La3Ga5O12 in Ia-3d
functional: a search for hops corrected in HSE06 (with a learned potential, which alone relaxed some or all structures)
HSE06-calculated migration energy E_m for 3D diffusion of H_i: 0.349 eV